Task: estimate the r²SCAN result for Zr3Zn3C (Fd-3m).
Answer: intensity reflection coefficient at 450 nm 42 %, intensity reflection coefficient at 550 nm 49 %, intensity reflection coefficient at 633 nm 52 % and intensity reflection coefficient at 650 nm 52 %

Q: What does r²SCAN give for LaFe4B4 (P42/n)?
A: The plasma energy is 1.08 eV, the Fermi-surface rms average of vF is 1.07 ×10⁵ m/s, the interconnect figure of merit ρλ is 48.9 ×10⁻¹⁶ Ω m², the ωp,min is 1.03 eV, the max. plasma freq. is 1.17 eV and the product of bulk resistivity and mean free path (ρ0λ) along the optimal axis is 45.1 ×10⁻¹⁶ Ω m².